Simulation summary

## monoclinic GdB3O6 in C2/m
r²SCAN results
frequency of the lowest Γ-point optical mode: 22 cm⁻¹

## trigonal Hg(ClO4)2·6H2O in P-3m1
r2SCAN+rVV10 shifted to the HSE06 gap results
static refractive index n(0): 1.57
clamped-ion dielectric permittivity ε(∞): 2.47
n(589 nm): 1.58
long-wavelength refractive-index anisotropy: 0.025
birefringence Δn at 589 nm: 0.023
Abbe value: 68
experiment: Hg(ClO4)2(H2O)6 (phase not stated): refractive index = 1.511 (at 589 nm, middle principal value)

## cubic Fr2KInBr6 in Fm-3m
r2SCAN+rVV10 results
n(K 3p) per atom summed over filled states: 6.0
mean energy of the filled potassium 3p states measured from the valence band edge: -11.75 eV
n(In 5s) per atom summed over filled states: 0.9
mean energy of the filled indium 5s states measured from the valence band edge: -5.60 eV
n(In 5p) per atom summed over filled states: 1.5
n(Br 4p) per atom summed over filled states: 5.6

## rhombohedral Pb3Hg2Te5 in R-3m
GGA-PBEsol results
formation energy: -0.23 eV per atom

## zinc-blende BePo
r²SCAN results
Raman shift of the strongest line: 426 cm⁻¹
area % of the strongest Raman peak: 100
Raman scattering efficiency of the most intense mode: 3100 ×10⁻⁹ per cm per sr
total Raman scattering efficiency: 3100 ×10⁻⁹ per cm per sr
Tr(ε_∞)/3: 8.37

## rhombohedral LuHCl in R-3m
r2SCAN+rVV10 results
layer thickness z_max − z_min from atomic coordinates: 5.96 Å
layer strain upon isolation from the bulk: 0.0 %
interlayer d-spacing of the bulk: 8.94 Å
shortest interlayer contact: 3.65 Å

## CsCl-type CoBe
r²SCAN results
reflectance at 450 nm: 52 %
reflectance at 550 nm: 54 %
reflectance at 633 nm: 51 %
reflectance at 650 nm: 51 %

## orthorhombic Ti2Sn3O10 in Cmm2
r²SCAN results
frequency of the highest phonon mode: 788 cm⁻¹
highest longitudinal-optic mode frequency at the Brillouin zone centre: 781 cm⁻¹
DOS-weighted average phonon frequency ω_av: 383 cm⁻¹
equivalent Debye temperature for the first phonon frequency moment: 734 K
width of the widest forbidden frequency range between phonon bands: 0 cm⁻¹
zero-point vibrational energy (ZPVE): 71.2 meV atom⁻¹

## amorphous As26S74
r2SCAN+rVV10 results
remark: a learned potential made the glass; its conductivities tend to be high
minimum thermal conductivity κ_min at room temperature from the Cahill model: 0.32 W m⁻¹ K⁻¹
high-temperature minimum thermal conductivity (Cahill model): 0.33 W m⁻¹ K⁻¹
v_L: 2.56 km s⁻¹
transverse sound velocity v_t: 1.36 km s⁻¹

## orthorhombic LaZn3As3 in Pnma, neutral missing zinc atom (v(Zn)), Wyckoff position 4c at (0.43, 0.25, 0.96), Zn-rich limit
r²SCAN results
unrelaxed defect formation energy: 1.55 eV
total moment difference (final − initial): 0.0 Bohr magnetons

## HfTi2GaC in P4/mmm
r²SCAN results
net spin moment: 0.18 μB per atom

## rhombohedral CaW6O12 in R-3
HSE results
calculated bandgap energy: 2.22 eV